Simulation summary

Formula  Space group  Functional  Result
cubic CuAu  Pm-3m, #221  OFR2  conventional cell volume 28.51 Å³; number of atoms in the cell 2; volume per atom 14.25 Å³
LiYAs2O7  C2  r2SCAN meta-GGA  unit cell volume (22 atoms) 302.1 Å³; volume per atom 13.73 Å³
orthorhombic YMgNO  Pmc2_1, #26  r2SCAN meta-GGA  unit-cell volume (8 atoms) 115.2 Å³; volume per atom 14.40 Å³
orthorhombic lanthanum aluminate  Imma, #74  DFT (PBE)  conventional cell volume (Z = 4) 222.7 Å³
trigonal HgSb2O6  P-31m, #162  HSEsol  conventional cell volume (9 atoms) 116.2 Å³; volume per atom 12.91 Å³
rhombohedral Au3La3SbP2H3  R3, #146  DFT (PBEsol)  unit cell volume (hexagonal axes, 36 atoms) 653.3 Å³; volume per atom 18.15 Å³
tetragonal Re4YB4  P4_2/n, #86  DFT (PBE)  volume of the conventional unit cell 233.1 Å³; number of atoms in the cell 18
PdGaF6  P-1  r2SCAN meta-GGA  unit cell volume 96.40 Å³; number of atoms in the cell 8